DFT results

- Ba₂SeF₂ in #139: r²SCAN+rVV10 effective mass of electrons in the (001) plane 1.1 m_0, electron mass parallel to the c-axis 0.73 m_0
- MnCrP₂O₈ in #11: r²SCAN+U average second-order on-site IFC of Mn atoms 311 N/m, average second-order on-site IFC of Cr atoms 340 N/m, average second-order on-site IFC of P atoms 972 N/m, average second-order on-site IFC of O atoms 354 N/m